Computed values

Y$_2$Ir$_3$Si$_5$ (Ibam, No. 72) by r2SCAN meta-GGA -> plasma frequency 2.53 eV, √⟨v_F²⟩ 3.47 ×10⁵ m/s, electrical resistivity times electron MFP 29.6 ×10⁻¹⁶ Ω m², lowest plasma frequency ω$_p$ 2.27 eV, largest principal plasma frequency 2.94 eV, product of resistivity and electron mean free path along the most favourable axis 23.7 ×10⁻¹⁶ Ω m²